tetragonal NiIr₂ [I4/mmm] by PBEsol+DMFT -> γel 8.877 mJ/(mol K²)